{"compound": "hexagonal AlGaBa", "space_group": "P-6m2", "method": "DFT-r2SCAN", "formation energy [eV per atom]": -0.4}
{"compound": "tetragonal Cu4Mg2Ca", "space_group": "I4/mmm", "method": "r2SCAN+rVV10", "remark": "doubtful: it includes the strain energy of another functional's geometry", "formation energy [eV per atom]": 0.0}
{"compound": "hexagonal FeNbB", "space_group": "P-62m", "method": "DFT-r2SCAN", "formation energy [eV per atom]": -0.5}
{"compound": "rhombohedral Cu3NaTe2", "space_group": "R-3m", "method": "DFT-r2SCAN", "formation energy [eV per atom]": -0.3}
{"compound": "tetragonal FeV7", "space_group": "I4/mmm", "method": "DFT-r2SCAN", "formation energy [eV per atom]": 0.0}
{"compound": "tetragonal MoSrBa2O6", "space_group": "I4/m", "method": "DFT-r2SCAN", "formation energy [eV per atom]": -2.9}
{"compound": "rhombohedral Al2NP", "space_group": "R3m", "method": "WC", "formation energy [eV per atom]": -0.8}
{"compound": "hexagonal Ag2LaMg", "space_group": "P6_3/mmc", "method": "DFT-r2SCAN", "formation energy [eV per atom]": -0.3}
{"compound": "rhombohedral Ca4N2F", "space_group": "R-3m", "method": "DFT-r2SCAN", "formation energy [eV per atom]": -1.7}
{"compound": "tetragonal Ti2PbBaS6", "space_group": "P4/mmm", "system": "superlattice, 1/1 stacking", "method": "DFT-HSE06", "formation energy [eV per atom]": -1.3}
{"compound": "orthorhombic HfCrNaO4", "space_group": "Imma", "method": "r2SCAN+U", "formation energy [eV per atom]": -2.9}
{"compound": "tetragonal Al2AgCr", "space_group": "P4/mmm", "method": "DFT-r2SCAN", "formation energy [eV per atom]": -0.1}